When K3MnO3 (P21/c) is calculated with DFT-r2SCAN, the largest local moment is 2.97 μ_B, the saturation magnetisation μ_0M_s is 0.00 T and the E(lowest non-FM order) − E(FM) is -43 meV per magnetic atom.

We ran DFT-r2SCAN on the Ca-Zn-Ni compound Ca2ZnNi2 (Immm) and found that its theoretical density is 4.616 g/cc, its mean distance to the closest neighbouring atom is 2.666 angstrom, its cell length a is 4.127 angstrom, its b-axis length is 5.242 angstrom, its cell parameter along the c axis is 8.744 angstrom and its average nearest-neighbor distance at the 4-coordinate Zn site is 2.462 angstrom.

We ran r2SCAN+rVV10 on Rb2CeSnSe4 (rubidium cerium tin selenide) (P2/m) and found that its zz component of the Sn electric-field-gradient tensor in its principal axis system is 1.77 ×10²¹ V/m² and its asymmetry parameter η of the Sn EFG tensor is 0.17.

When BiCoF6 (P-1) is calculated with r2SCAN+U (remark: has imaginary modes), the most negative phonon frequency is -310 cm⁻¹, the phonon cutoff frequency is 586 cm⁻¹ and the maximum ω_LO(Γ) is 574 cm⁻¹.

We ran vdW-DF-cx on the (11-20) face of RbK5P2 (rubidium potassium phosphide) (P3m1) (14.1 Å slab) and found that its surface EA is 1.18 eV.

We ran DFT-r2SCAN on the Ca-Zn-In compound Ca2Zn2In (Cmmm) and found that its zz component of the Ca electric-field-gradient tensor in its principal axis system is -0.58 ×10²¹ V/m², its asymmetry parameter η of the Ca EFG tensor is 0.48, its Ca quadrupolar coupling magnitude is 0.576 MHz, its highest NQR transition frequency for Ca is 0.121 MHz, its zz component of the Zn electric-field-gradient tensor in its principal axis system is 6.40 ×10²¹ V/m² and its asymmetry parameter η of the Zn EFG tensor is 0.42.

When CaCu2GeSe4 (100) (I-42m) (15.2 Å slab) is calculated with DFT-HSE06, the surface ionization potential is 5.59 eV.

We ran PET-OMat-S (machine-learned potential) on the Pt-Pd-Cu compound PtPd2Cu9 (P4/mmm) (-2% uniaxial strain parallel to [100]) and found that its volume is 12.8 Å^3/atom.

When ScZnSi (scandium zinc silicide) (P63/mmc) is calculated with DFT-r2SCAN, the real part of the dielectric function at 633 nm is 2.7 and the imaginary dielectric function ε_2(633 nm) is 20.

When the Fe-Cu-Zn compound FeCuZn (Pbcm) is calculated with DFT-r2SCAN, the Fe 3d contribution to N(E_F) in states per eV per Fe atom is 0.65, the Cu 3d contribution to N(E_F) in states per eV per Cu atom is 0.080 and the Zn 3d contribution to N(E_F) in states per eV per Zn atom is 0.010.

We ran DFT-r2SCAN on Na2SrLaF8 (I-4m2) and found that its average atomic basin volume of sodium from Bader analysis is 8.5 Å^3, its average atomic basin volume of strontium from Bader analysis is 16.1 Å^3, its average atomic basin volume of lanthanum from Bader analysis is 17.8 Å^3 and its average atomic basin volume of fluorine from Bader analysis is 16.0 Å^3.

We ran r2SCAN+rVV10 on C8H8Cl2N4Pd (P-1) and found that its average electron effective mass is 2.90 m₀.

We ran DFT-r2SCAN on BaVO2(AsO4) (P21/c) and found that its bulk elastic modulus is 64 GPa.

When Ti3InO (titanium indium oxide) (Cmcm) is calculated with DFT-r2SCAN, the computed band gap E_g is 0.00 eV.

We ran DFT-r2SCAN on RbZn2(SeO3)2(OH) (P-1) and found that its average Bader charge of Rb is 0.90 e, its average Bader charge of Zn is 1.36 e, its average Bader charge of H is 0.60 e, its average Bader charge of Se is 2.05 e and its average Bader charge of O is -1.19 e.

When Ni3ZrO5 (nickel zirconium oxide) (P21/c) is calculated with r2SCAN+U, the volume is 10.1 Å^3/atom.

We ran r2SCAN+rVV10 on Ra2GaSbS5 (Pnma) and found that its bulk elastic modulus is 31 GPa.

We ran r2SCAN+U on Y2VO5 (C2/c) and found that its shear modulus of elasticity is 50 GPa and its Young's modulus E is 127 GPa.

We ran r2SCAN + spin-orbit coupling on electrons in Al3BN4 (Cm) and found that its maximum power factor divided by relaxation time at room temperature is 7.3 ×10¹⁰ W/(m K² s), its maximum power factor divided by relaxation time at 600 K is 25 ×10¹⁰ W/(m K² s) and its maximum power factor divided by relaxation time at 900 K is 48 ×10¹⁰ W/(m K² s).

We ran DFT-r2SCAN on the (01-12) face of Ti-Ni-Zn compound Ti3Ni4Zn (R-3m) (top layer half a plane of Ni, then Ni and 2 Ti and, on the other side, top layer half a plane of Ni, then TiZn) and found that its surface energy γ̄ (mean of top and bottom surfaces) is 2.17 J/m2 and its isotropic part of the mean tensile surface stress is 2.2 N/m.

When Hg2Mn3O8 (C2/m) is calculated with r2SCAN+U, the average electron effective mass is 1.50 m₀.

We ran r2SCAN with HSE06 band edges on a H interstitial in IrV3O9 (iridium vanadium oxide) (C2/c) and found that its (+/0) level relative to the valence band maximum is 0.82 eV and its (+/0) level's depth below the conduction band minimum is 0.84 eV.

We ran r2SCAN+rVV10 on NbTe3 (niobium telluride) (Cmcm) and found that its net magnetic moment μ is 0.00 μB per atom.

When ScPb2NbO6 (scandium lead niobium oxide) (Amm2) is calculated with DFT-r2SCAN, the volume is 14.0 Å^3/atom.